{"compound": "tetragonal Rb₁₀Te₄Se", "space_group": "I4/m", "method": "r2SCAN+rVV10", "average QTAIM atomic volume of Rb [Å3]": 32.9, "average QTAIM atomic volume of Te [Å3]": 69.2, "average QTAIM atomic volume of Se [Å3]": 56.0}
{"compound": "Ba2AsTe4", "space_group": "P21/m", "method": "r2SCAN+rVV10", "average QTAIM atomic volume of Ba [Å3]": 28.7, "average QTAIM atomic volume of As [Å3]": 24.2, "average QTAIM atomic volume of Te [Å3]": 42.7}
{"compound": "CaIr3Ge2", "space_group": "P6/mmm", "method": "r2SCAN", "average QTAIM atomic volume of Ca [Å3]": 13.4, "average QTAIM atomic volume of Ir [Å3]": 21.1, "average QTAIM atomic volume of Ge [Å3]": 13.2}
{"compound": "cubic Co-Ir compound Co₇Ir", "space_group": "Fm3̄m", "method": "r2SCAN", "average QTAIM atomic volume of Co [Å3]": 10.8, "average QTAIM atomic volume of Ir [Å3]": 16.7}
{"compound": "tetragonal Ba₄Zr₃O₁₀ (barium zirconium oxide)", "space_group": "I4/mmm", "method": "r2SCAN", "average QTAIM atomic volume of Ba [Å3]": 23.4, "average QTAIM atomic volume of Zr [Å3]": 9.8, "average QTAIM atomic volume of O [Å3]": 14.4}
{"compound": "monoclinic Na₃La₂NpS₆ (sodium lanthanum neptunium sulfide)", "space_group": "C2/m", "method": "r2SCAN+rVV10", "average QTAIM atomic volume of Na [Å3]": 9.5, "average QTAIM atomic volume of La [Å3]": 21.0, "average QTAIM atomic volume of Np [Å3]": 21.0, "average QTAIM atomic volume of S [Å3]": 34.0}
{"compound": "orthorhombic Y-Mg compound Y₂Mg₇", "space_group": "Cmcm", "method": "r2SCAN", "average QTAIM atomic volume of Y [Å3]": 23.4, "average QTAIM atomic volume of Mg [Å3]": 20.6}
{"compound": "monoclinic Mg-In-Sn compound Mg₃In₄Sn₄", "space_group": "C2/m", "method": "r2SCAN", "average QTAIM atomic volume of Mg [Å3]": 8.1, "average QTAIM atomic volume of In [Å3]": 29.0, "average QTAIM atomic volume of Sn [Å3]": 34.9}
{"compound": "monoclinic C₂₄H₁₀N₂Na₂O₁₈Zn₄", "space_group": "C2/m", "method": "r2SCAN+rVV10", "average QTAIM atomic volume of Na [Å3]": 8.6, "average QTAIM atomic volume of Zn [Å3]": 10.8, "average QTAIM atomic volume of C [Å3]": 8.0, "average QTAIM atomic volume of O [Å3]": 16.3, "average QTAIM atomic volume of N [Å3]": 13.7, "average QTAIM atomic volume of H [Å3]": 5.8}
{"compound": "orthorhombic Na₃MnAs₂ (sodium manganese arsenide)", "space_group": "Ibam", "method": "r2SCAN", "average QTAIM atomic volume of Na [Å3]": 11.0, "average QTAIM atomic volume of Mn [Å3]": 15.0, "average QTAIM atomic volume of As [Å3]": 47.7}
{"compound": "orthorhombic Sr-La-Ag compound Sr₂LaAg₃", "space_group": "Cmmm", "method": "r2SCAN", "average QTAIM atomic volume of Sr [Å3]": 21.6, "average QTAIM atomic volume of La [Å3]": 25.1, "average QTAIM atomic volume of Ag [Å3]": 35.4}
{"compound": "trigonal Cs₂PbAs₂S₆", "space_group": "P3̄m1", "method": "r2SCAN+rVV10", "average QTAIM atomic volume of Cs [Å3]": 36.3, "average QTAIM atomic volume of Pb [Å3]": 19.7, "average QTAIM atomic volume of As [Å3]": 21.8, "average QTAIM atomic volume of S [Å3]": 30.7}
{"compound": "Rb3Sc3SnSe8", "space_group": "R-3m", "method": "r2SCAN+rVV10", "average QTAIM atomic volume of Rb [Å3]": 28.1, "average QTAIM atomic volume of Sc [Å3]": 10.8, "average QTAIM atomic volume of Sn [Å3]": 17.1, "average QTAIM atomic volume of Se [Å3]": 35.8}
{"compound": "monoclinic TlPb₂SbO₆", "space_group": "C2/c", "method": "r2SCAN", "average QTAIM atomic volume of Tl [Å3]": 15.4, "average QTAIM atomic volume of Pb [Å3]": 20.6, "average QTAIM atomic volume of Sb [Å3]": 9.1, "average QTAIM atomic volume of O [Å3]": 13.0}
{"compound": "cubic Ca-Ni-Cu compound Ca₃Ni₄Cu₄", "space_group": "I4̄3m", "method": "r2SCAN", "average QTAIM atomic volume of Ca [Å3]": 14.3, "average QTAIM atomic volume of Ni [Å3]": 15.4, "average QTAIM atomic volume of Cu [Å3]": 20.5}
{"compound": "SrC2O2N2", "space_group": "R3c", "method": "r2SCAN", "average QTAIM atomic volume of Sr [Å3]": 17.8, "average QTAIM atomic volume of C [Å3]": 4.0, "average QTAIM atomic volume of O [Å3]": 15.9, "average QTAIM atomic volume of N [Å3]": 14.1}
{"compound": "orthorhombic ScFe₂Ge₂ (scandium iron germanide)", "space_group": "Pbcm", "method": "r2SCAN", "average QTAIM atomic volume of Sc [Å3]": 10.6, "average QTAIM atomic volume of Fe [Å3]": 13.3, "average QTAIM atomic volume of Ge [Å3]": 17.6}
{"compound": "K6RhF12", "space_group": "P-1", "method": "r2SCAN", "average QTAIM atomic volume of K [Å3]": 19.9, "average QTAIM atomic volume of Rh [Å3]": 10.5, "average QTAIM atomic volume of F [Å3]": 17.0}
{"compound": "Ag9Zn2Ga", "space_group": "P4/mmm", "method": "r2SCAN", "average QTAIM atomic volume of Ag [Å3]": 17.4, "average QTAIM atomic volume of Zn [Å3]": 13.8, "average QTAIM atomic volume of Ga [Å3]": 15.5}
{"compound": "Rb2AuTaSe4", "space_group": "Fddd", "method": "r2SCAN+rVV10", "average QTAIM atomic volume of Rb [Å3]": 28.8, "average QTAIM atomic volume of Au [Å3]": 26.5, "average QTAIM atomic volume of Ta [Å3]": 15.3, "average QTAIM atomic volume of Se [Å3]": 37.5}
{"compound": "NaCaYCdF8", "space_group": "I-4m2", "method": "r2SCAN", "average QTAIM atomic volume of Na [Å3]": 7.9, "average QTAIM atomic volume of Ca [Å3]": 11.3, "average QTAIM atomic volume of Y [Å3]": 11.9, "average QTAIM atomic volume of Cd [Å3]": 13.7, "average QTAIM atomic volume of F [Å3]": 14.1}
{"compound": "hexagonal Gd₃MnAlS₇ (gadolinium manganese aluminum sulfide)", "space_group": "P6₃", "method": "r2SCAN", "average QTAIM atomic volume of Gd [Å3]": 16.7, "average QTAIM atomic volume of Mn [Å3]": 10.7, "average QTAIM atomic volume of Al [Å3]": 4.9, "average QTAIM atomic volume of S [Å3]": 26.9}
{"compound": "Cs2CeCo2O6", "space_group": "R-3m", "method": "r2SCAN+U", "average QTAIM atomic volume of Cs [Å3]": 32.7, "average QTAIM atomic volume of Ce [Å3]": 16.0, "average QTAIM atomic volume of Co [Å3]": 13.4, "average QTAIM atomic volume of O [Å3]": 17.1}
{"compound": "orthorhombic ZrGeTeSe₃", "space_group": "Cmc2₁", "method": "r2SCAN+rVV10", "average QTAIM atomic volume of Zr [Å3]": 13.6, "average QTAIM atomic volume of Ge [Å3]": 17.8, "average QTAIM atomic volume of Te [Å3]": 34.5, "average QTAIM atomic volume of Se [Å3]": 29.0}